Within HSE06, Lu₆O₃N₂ (C2/m) (under biaxial strain of -0.75% in the (100) plane) is found to have a computed band gap of 0.00 eV.
Within N12-SX, a sheet of Pt3SeS5 (Cm) (2 layers) is found to have a computed band gap of 1.94 eV.